[SevenNet-0 (machine-learned potential)] Hg2Cd4S3Se3 (space group P3m1): shear modulus (Hill average) = 13.14 GPa, Young's modulus (Hill average) = 36.00 GPa, elastic constant C11 = 65.90 GPa, elastic constant C12 = 40.64 GPa, elastic constant C13 = 33.30 GPa, elastic constant C33 = 69.73 GPa
[PBEsol] Ga4Al3N3Sb4 (space group R3m): shear modulus (Hill average) = 12.72 GPa, Young's modulus (Hill average) = 35.54 GPa, elastic constant C11 = 61.20 GPa, elastic constant C12 = 42.85 GPa, elastic constant C13 = 57.70 GPa, elastic constant C33 = 136.1 GPa
[PET-OMat-S (machine-learned potential)] PtMn2Ni2 (space group P4/n), 2 + 2 superlattice: shear modulus (Hill average) = 102.2 GPa, Young's modulus (Hill average) = 269.8 GPa, Poisson's ratio (Hill average) = 0.320, longitudinal speed of sound in a polycrystal = 5.669 km/s, transverse speed of sound in a polycrystal = 2.920 km/s, elastic Debye temperature = 428.8 K
[rev-vdW-DF2] Sn2As2Se5 (space group P-3m1): shear modulus (Hill average) = 27.79 GPa, Young's modulus (Hill average) = 69.04 GPa, elastic constant C11 = 93.74 GPa, elastic constant C12 = 28.42 GPa, elastic constant C13 = 30.24 GPa, elastic constant C33 = 51.87 GPa
[MACE-MPA-0 (machine-learned potential)] YGe3 (space group I4/mmm): shear modulus (Hill average) = 24.42 GPa, Young's modulus (Hill average) = 64.29 GPa, elastic constant C11 = 67.56 GPa, elastic constant C12 = 49.95 GPa, elastic constant C13 = 48.32 GPa, elastic constant C33 = 107.6 GPa
[PBEsol] MnIrPt2 (space group P4/mmm) (remark: not the ground state): shear modulus (Hill average) = 141.9 GPa, Young's modulus (Hill average) = 363.5 GPa, elastic constant C11 = 411.6 GPa, elastic constant C12 = 211.4 GPa, elastic constant C13 = 203.9 GPa, elastic constant C33 = 427.1 GPa
[MACE-MPA-0 (machine-learned potential)] BeCu2PbSe4 (space group Ama2): shear modulus (Hill average) = 15.75 GPa, Young's modulus (Hill average) = 42.97 GPa, highest zone-centre vibration of the computed cell = 443.7 cm⁻¹, energy relative to the I-42m order = 12.15 meV/atom, Poisson's ratio (Hill average) = 0.364, longitudinal speed of sound in a polycrystal = 3.523 km/s
[MACE-MPA-0 (machine-learned potential)] CdGaAsS (space group R3m): shear modulus (Hill average) = 20.99 GPa, Young's modulus (Hill average) = 55.84 GPa, elastic constant C11 = 89.44 GPa, elastic constant C12 = 40.74 GPa, elastic constant C13 = 32.37 GPa, elastic constant C33 = 102.9 GPa
[PBEsol] CdZn2SeTe2 (space group P3m1): shear modulus (Hill average) = 19.99 GPa, Young's modulus (Hill average) = 52.84 GPa, elastic constant C11 = 78.39 GPa, elastic constant C12 = 34.15 GPa, elastic constant C13 = 32.33 GPa, elastic constant C33 = 90.24 GPa
[WC] wurtzite mercury(II) telluride: shear modulus (Hill average) = 13.43 GPa, Young's modulus (Hill average) = 36.36 GPa, elastic constant C11 = 60.50 GPa, elastic constant C12 = 35.46 GPa, elastic constant C13 = 27.42 GPa, elastic constant C33 = 72.14 GPa [experiment: HgTe (F-43m): shear modulus = 14.6 GPa (290 K, Hill average from single-crystal stiffnesses), Young's modulus = 39.4 GPa (290 K, Hill average from single-crystal stiffnesses)]
[r2SCAN] CoFe2Si (space group Fm-3m) (remark: doubtful): shear modulus (Hill average) = 34.03 GPa, Young's modulus (Hill average) = 96.02 GPa, elastic constant C11 = 183.8 GPa, elastic constant C12 = 176.9 GPa, elastic constant C44 = 97.45 GPa, Poisson's ratio (Hill average) = 0.411
[PBEsol] ordered In0.2Al0.8N (space group I-4): shear modulus (Hill average) = 103.1 GPa, Young's modulus (Hill average) = 261.2 GPa, elastic constant C11 = 297.1 GPa, elastic constant C12 = 113.7 GPa, elastic constant C13 = 148.6 GPa
[PET-MAD-S 1.6+D3(BJ) (machine-learned potential)] Fr4CuBr3 (space group Cmmm) (remark: doubtful: it relaxed to a cell whose proportions differ from the given one's by over 8%): shear modulus (Hill average) = 3.89 GPa, Young's modulus (Hill average) = 10.59 GPa, Poisson's ratio (Hill average) = 0.361, longitudinal speed of sound in a polycrystal = 1.852 km/s, transverse speed of sound in a polycrystal = 0.864 km/s, elastic Debye temperature = 79.89 K
[MACE-MPA-0 (machine-learned potential)] Fe2MnPt2Ni (space group P4mm) (remark: not the ground state): shear modulus (Hill average) = 86.87 GPa, Young's modulus (Hill average) = 226.6 GPa, elastic constant C11 = 308.3 GPa, elastic constant C12 = 87.04 GPa, elastic constant C13 = 166.5 GPa, elastic constant C33 = 292.7 GPa
[MACE-MPA-0 (machine-learned potential)] Ta7Rh6 (space group R-3m): shear modulus (Hill average) = 70.97 GPa, Young's modulus (Hill average) = 191.6 GPa, elastic constant C11 = 328.7 GPa, elastic constant C12 = 147.0 GPa, elastic constant C13 = 152.2 GPa, elastic constant C33 = 361.0 GPa
[PET-OMAD-S+D3(BJ) (machine-learned potential)] ordered HfSnS3.5Se0.5 (space group P3m1): shear modulus (Hill average) = 29.76 GPa, Young's modulus (Hill average) = 73.65 GPa, elastic constant C11 = 136.9 GPa, elastic constant C12 = 32.75 GPa, elastic constant C13 = 18.29 GPa, elastic constant C33 = 54.31 GPa
[MACE-MPA-0 (machine-learned potential)] LaReIn5 (space group P4/mmm): shear modulus (Hill average) = 37.25 GPa, Young's modulus (Hill average) = 93.72 GPa, elastic constant C11 = 119.6 GPa, elastic constant C12 = 31.52 GPa, elastic constant C13 = 48.59 GPa, elastic constant C33 = 86.60 GPa
[MACE-MPA-0 (machine-learned potential)] Ca2CdPt4Ge3 (space group P-4m2): shear modulus (Hill average) = 15.87 GPa, Young's modulus (Hill average) = 44.87 GPa, elastic constant C11 = 102.7 GPa, elastic constant C12 = 63.88 GPa, elastic constant C13 = 91.61 GPa, elastic constant C33 = 130.3 GPa
[PBEsol] Sr2CdO3 (space group Immm): shear modulus (Hill average) = 44.85 GPa, Young's modulus (Hill average) = 117.7 GPa, Poisson's ratio (Hill average) = 0.312, longitudinal speed of sound in a polycrystal = 5.215 km/s, transverse speed of sound in a polycrystal = 2.725 km/s
[EAM (force field)] W2Ta3Ni (space group P4/mmm): shear modulus (Hill average) = 81.85 GPa, Young's modulus (Hill average) = 217.7 GPa, Poisson's ratio (Hill average) = 0.330, longitudinal speed of sound in a polycrystal = 4.404 km/s, transverse speed of sound in a polycrystal = 2.219 km/s, elastic Debye temperature = 293.1 K
[PBEsol] PdPtAs4 (space group P21/c): shear modulus (Hill average) = 76.00 GPa, Young's modulus (Hill average) = 193.5 GPa, highest zone-centre vibration of the computed cell = 275.2 cm⁻¹, energy of mixing from PtAs2 and PdAs2 in the Pa-3 structure = 1.008 meV/atom, Poisson's ratio (Hill average) = 0.273, longitudinal speed of sound in a polycrystal = 5.112 km/s
[SevenNet-l3i5+D3(BJ) (machine-learned potential)] KAlTe2 (space group I4/mcm): shear modulus (Hill average) = 13.11 GPa, Young's modulus (Hill average) = 32.94 GPa, energy relative to the C2/c structure = -23.54 meV/atom, Poisson's ratio (Hill average) = 0.256, longitudinal speed of sound in a polycrystal = 3.056 km/s, transverse speed of sound in a polycrystal = 1.749 km/s
[EAM (force field)] Co4Pd3Pt3Ni2 (space group P1): shear modulus (Hill average) = 62.43 GPa, Young's modulus (Hill average) = 170.5 GPa, highest zone-centre vibration of the computed cell = 265.7 cm⁻¹, energy of mixing from Co2Pd3Ni and Co2Pt3Ni in the Cm structure = 8.765 meV/atom, Poisson's ratio (Hill average) = 0.366, longitudinal speed of sound in a polycrystal = 4.682 km/s
[MACE-MPA-0 (machine-learned potential)] Ta4Ru3 (space group P6/mmm): shear modulus (Hill average) = 49.68 GPa, Young's modulus (Hill average) = 139.2 GPa, elastic constant C11 = 347.7 GPa, elastic constant C12 = 215.1 GPa, elastic constant C13 = 172.0 GPa, elastic constant C33 = 311.9 GPa
[MACE-MPA-0 (machine-learned potential)] ordered Sr0.75Ca0.25S (space group Pm-3m): shear modulus (Hill average) = 34.53 GPa, Young's modulus (Hill average) = 84.61 GPa, elastic constant C11 = 112.2 GPa, elastic constant C12 = 20.83 GPa, elastic constant C44 = 28.60 GPa, highest zone-centre vibration of the computed cell = 211.9 cm⁻¹
[PET-OMAD-S (machine-learned potential)] Zr3VC4 (space group Cmmm): shear modulus (Hill average) = 164.7 GPa, Young's modulus (Hill average) = 400.1 GPa, Poisson's ratio (Hill average) = 0.215, longitudinal speed of sound in a polycrystal = 8.266 km/s, transverse speed of sound in a polycrystal = 4.983 km/s, elastic Debye temperature = 723.4 K
[PBEsol] AgPbTeF (space group P4/nmm): shear modulus (Hill average) = 21.93 GPa, Young's modulus (Hill average) = 58.60 GPa, elastic constant C11 = 96.06 GPa, elastic constant C12 = 46.47 GPa, elastic constant C13 = 49.11 GPa
[MACE-MPA-0+D3(BJ) (machine-learned potential)] ordered Mg0.25Zn0.5Cd0.25S0.25Se0.25Te0.5 (space group P1): shear modulus (Hill average) = 17.61 GPa, Young's modulus (Hill average) = 47.39 GPa, highest zone-centre vibration of the computed cell = 336.1 cm⁻¹, energy of mixing from Zn2Cd2SSeTe2 and Mg2Zn2SSeTe2 in the P-4 structure = 2.242 meV/atom, Poisson's ratio (Hill average) = 0.345, longitudinal speed of sound in a polycrystal = 3.907 km/s
[PET-OMat-S (machine-learned potential)] MnAl2 (space group P4/mmm): shear modulus (Hill average) = 68.51 GPa, Young's modulus (Hill average) = 165.8 GPa, elastic constant C11 = 229.6 GPa, elastic constant C12 = 3.59 GPa, elastic constant C13 = 35.59 GPa, elastic constant C33 = 256.1 GPa
[MACE-MPA-0+D3(BJ) (machine-learned potential)] ordered Hf0.25Zr0.75S0.75Se1.25 (space group P3m1): shear modulus (Hill average) = 23.60 GPa, Young's modulus (Hill average) = 58.59 GPa, elastic constant C11 = 123.1 GPa, elastic constant C12 = 20.92 GPa, elastic constant C13 = 9.39 GPa, elastic constant C33 = 49.31 GPa
[PBEsol] gallium monophosphide (GaP) (space group Cmc21): shear modulus (Hill average) = 52.57 GPa, Young's modulus (Hill average) = 130.5 GPa, highest zone-centre vibration of the computed cell = 365.8 cm⁻¹, Poisson's ratio (Hill average) = 0.242, longitudinal speed of sound in a polycrystal = 6.088 km/s, transverse speed of sound in a polycrystal = 3.554 km/s [experiment: GaP (F-43m): Poisson's ratio = 0.31 (single crystal), longitudinal speed of sound = 6.32 km/s (298 K), transverse speed of sound = 3.75 km/s; GaP (zincblende, F-43m): shear modulus = 58 GPa (isotropic polycrystal average), Young's modulus = 142.9 GPa (isotropic polycrystal average)]
[PET-OMat-S (machine-learned potential)] Mg4Bi2N (space group I4/mmm): shear modulus (Hill average) = 24.20 GPa, Young's modulus (Hill average) = 63.74 GPa, elastic constant C11 = 84.57 GPa, elastic constant C12 = 48.93 GPa, elastic constant C13 = 41.07 GPa, elastic constant C33 = 90.72 GPa